Computed values

When SmHI$_{2}$ (P6$_{3}$/mmc) is calculated with rev-vdW-DF2 (remark: 4f levels left out), the depth of a free layer's highest filled level below the vacuum's is 6.36 eV, the calculated excess of a free layer's least direct gap over its band gap is 0.06 eV, the calculated excess of a free layer's band gap over the crystal's is 0.54 eV and the step in the vacuum level across a free layer is 0.00 eV.